Computed values

r2SCAN+rVV10 run on Ba3VSe5 [P-3c1] finished: density = 5.74 g/cm³, energy above competing phases = 7 meV/atom, cohesive energy = 4.68 eV/atom
r2SCAN run on amorphous Co86P14 (at.%) (remark: a learned potential made the glass) finished: density = 8.361 g/cm³, mean coordination = 12.3, mean bond length = 2.493 Å, formation energy = -0.0357 eV/atom
r2SCAN run on VCu2Zn [Pmma] finished: density = 8.13 g/cm³, energy above competing phases = 13 meV/atom, cohesive energy = 3.54 eV/atom, states at Fermi level = 0.40 per eV per atom
r2SCAN run on Ti4PbC3 [R-3m] finished: density = 7.06 g/cm³, energy above competing phases = 12 meV/atom, cohesive energy = 6.39 eV/atom, states at Fermi level = 0.34 per eV per atom
r2SCAN run on tetragonal SrHfO3 finished: density = 7.63 g/cm³, energy above competing phases = 7 meV/atom, cohesive energy = 6.98 eV/atom [expt.: SrHfO3 (perovskite): density 7.74 g/cm³ (from unit-cell volume)]
r2SCAN+D3(BJ) run on SnF2O3S2 [P3121] finished: density = 3.672 g/cm³, mean distance to the nearest neighbour = 1.705 Å, lattice constant a = 5.720 Å, lattice constant c = 12.87 Å, mean distance from the Sn site to its 2 nearest neighbours = 1.951 Å
r2SCAN run on Cr4MgGa [P4/nmm] (remark: not the ground state; doubtful: the cells may be in different spin or electronic states, so their differences needn't come from the stated change) finished: density = 6.002 g/cm³, mean distance to the nearest neighbour = 2.529 Å, lattice constant a = 3.027 Å, lattice constant c = 18.24 Å, mean distance from the Mg site to its 14 nearest neighbours = 2.919 Å
r2SCAN run on amorphous Ni54Si34B12 (remark: a learned potential made the glass) finished: density = 6.55 g/cm³
r2SCAN run on IrGe [Pnma] finished: density = 14.05 g/cm³, energy above competing phases = -16 meV/atom, cohesive energy = 5.82 eV/atom, states at Fermi level = 0.52 per eV per atom
r2SCAN run on Sc4FeCu3 [P4/mmm] finished: density = 5.26 g/cm³
r2SCAN+U run on LiCr2Re2F15 [C2/c] finished: density = 5.14 g/cm³, energy above competing phases = 32 meV/atom
r2SCAN+rVV10 run on Au2Se3 [C2/c] (remark: elastically unstable) finished: density = 8.53 g/cm³ [expt.: Au2Se3 (amorphous): density 4.65 g/cm³]
r2SCAN run on amorphous Fe73Cr16B11 (at.%) (remark: a learned potential made the glass) finished: density = 7.270 g/cm³, mean coordination = 12.381, mean bond length = 2.546 Å, formation energy = 0.171 eV/atom
r2SCAN run on BiGaTeO6 [P312] finished: density = 7.21 g/cm³, energy above competing phases = -26 meV/atom, cohesive energy = 4.19 eV/atom
PBEsol run on Ti2NbSn [Cmcm] finished: density = 7.29 g/cm³, energy above competing phases = -53 meV/atom, states at Fermi level = 0.96 per eV per atom
r2SCAN+U run on Ca5DyFeTi5Si6O30 [P1] finished: density = 3.93 g/cm³, energy above competing phases = 6 meV/atom